First-principles data

Calculations on P4/mmm TiAlN2(001) [rock salt (100)] on R3c LiTaO3(11-20) with r2SCAN+rVV10 yield a shortest film–substrate distance of 1.79 Å and an interfacial dipole of -0.74 eV.

Calculations on zinc chloride (110) on a silicon(111) substrate, lattice match 4 with r2SCAN+rVV10 yield a shortest film–substrate distance of 2.11 Å.

With r2SCAN+rVV10, we obtain for titanium(0001) on a ScAl3N4(010) [wurtzite (11-20)] substrate a shortest film–substrate distance of 1.97 Å and an interfacial dipole of 1.89 eV.

With r2SCAN+rVV10, we obtain for silver(110) on a zinc gallate (110) substrate, lattice match 2 a shortest film–substrate distance of 2.25 Å and an interfacial dipole of -0.750 eV.

With r2SCAN+rVV10, we obtain for ruthenium aluminide (100) on a zinc selenide (110) substrate a shortest film–substrate distance of 2.41 Å and an interfacial dipole of -0.580 eV.

Calculations on titanium nitride (100) on a rhombohedral indium monoselenide (0001) substrate with r2SCAN+rVV10 yield a shortest film–substrate distance of 3.03 Å and an interfacial dipole of -1.33 eV.